DFT results

| Crystal | Symmetry | Method | Result |
|---|---|---|---|
| CoAs2 | P21/c | PBEsol | cell volume (Z = 4) 180.1 Å³; volume per atom 15.01 Å³ |
| ordered Ba₀.₅Sr₀.₅SO₄ | R3̄, rhombohedral | vdW-DF-cx | cell volume (hexagonal axes) 511.9 Å³; number of atoms in the cell 36; volume per atom 14.22 Å³ |